DFT results

Q: What does HSE give for NiCo2F6 (P42/mnm)?
A: The high-frequency relative permittivity is 2.43, the refractive index is 1.56, the optical birefringence is 0.028, the below-bandgap Fresnel reflectance is 0.048 and the electronic polarizability is 7.96 Å³ per formula unit.

Q: What does HSE give for AuCsF₄ (Immm)?
A: The high-frequency relative permittivity is 2.42, the refractive index is 1.56, the optical birefringence is 0.164, the below-bandgap Fresnel reflectance is 0.047 and the electronic polarizability is 8.70 Å³ per formula unit.